Ru2MnGe (space group P4/mmm) | r²SCAN | reflectance at 450 nm: 50 % | reflectance at 550 nm: 50 % | reflectance at 633 nm: 51 % | reflectance at 650 nm: 52 %